{"compound": "nickel hydride (NiH)", "space_group": "Fm-3m", "method": "GGA-PBE", "cell volume V (8 atoms) [Å³]": 51.59}
{"compound": "ordered W0.6Mo0.4N", "space_group": "Amm2", "method": "GGA-PBEsol", "unit cell volume (20 atoms) [Å³]": 200.1}
{"compound": "ordered Sr0.8Ba0.2O", "space_group": "I4/m", "method": "GGA-PBEsol", "unit cell volume [Å³]": 353.5, "number of atoms in the cell": 20}
{"compound": "TiIrAgGa intermetallic", "space_group": "F-43m", "method": "r2SCAN meta-GGA", "unit cell volume (Z = 4) [Å³]": 244.0}
{"compound": "Cu", "space_group": "I4/mmm", "method": "GGA-PBE", "conventional cell volume (2 atoms) [Å³]": 24.11}
{"compound": "cesium barium vanadium fluoride (CsBaVF7)", "space_group": "Cmcm", "method": "PBE+U", "unit cell volume [Å³]": 780.8, "number of atoms in the cell": 40}
{"compound": "MoCu3S4", "space_group": "Imm2", "method": "SevenNet-0 (machine-learned potential)", "volume of the unit cell (Z = 4) [Å³]": 634.7}
{"compound": "lead tin selenide (Pb3SnSe4)", "space_group": "P4/mmm", "method": "GGA-PBE", "cell volume (8 atoms) [Å³]": 235.9}